Computed values

r²SCAN+rVV10 with HSE06 band edges run on Cmcm InVO4(011) on I4mm BaSrTi2O6(110) [perovskite (100)] finished: VBO (InVO4 − BaSrTi2O6) = -1.08 eV, CBO (InVO4 − BaSrTi2O6) = 0.259 eV